Computed values

Q: What does DFT-PBEsol give for TaWNb2Co6Al6 [No. 107]?
A: The unit cell volume is 432.4 Å³ and the number of formula units Z is 2.